DFT results

Crystal; Space group; Functional; Result; measured
bismutohauchecornite (Bi2Ni9S8); -; r2SCAN+rVV10; "volumetric mass density 7.07 g/cm^3; E_compound − E_competing phases 21 meV/atom; cohesive energy (E_coh) 4.31 eV/atom; DOS at the Fermi level 0.35 per eV per atom"; -
MgIr2Se4; Fd-3m; r²SCAN; "volumetric mass density 7.97 g/cm^3; E_compound − E_competing phases 50 meV/atom; cohesive energy (E_coh) 4.36 eV/atom"; -
CsGaI4; I-4; r2SCAN+rVV10; "volumetric mass density 4.55 g/cm^3; E_compound − E_competing phases -77 meV/atom; cohesive energy (E_coh) 2.64 eV/atom"; -
AcBiFe2O6; Cm; r2SCAN+rVV10; "volumetric mass density 8.51 g/cm^3; E_compound − E_competing phases 5 meV/atom; cohesive energy (E_coh) 5.53 eV/atom"; -
Y4PtZn3; Im-3m; r²SCAN; "volumetric mass density 7.04 g/cm^3; E_compound − E_competing phases 17 meV/atom; cohesive energy (E_coh) 3.95 eV/atom; DOS at the Fermi level 0.75 per eV per atom"; -
Li4GeS4; I-42m; r²SCAN; "volumetric mass density 2.09 g/cm^3; cohesive energy (E_coh) 3.59 eV/atom"; Li4GeS4 (orthorhombic, Pnma): density = 2.248 g/cm³ (X-ray density)
B2 MgAu; -; PBEsol; "volumetric mass density 10.62 g/cm^3; mean nearest-neighbour distance 2.822 Å; unit cell dimension a 3.259 Å; average distance from the Au site to its 8 nearest neighbors 2.822 Å"; a = 3.259 Å (CsCl type)
Hg2AsBr; Pmma; r2SCAN+D4; "volumetric mass density 7.50 g/cm^3; E_compound − E_competing phases 18 meV/atom"; -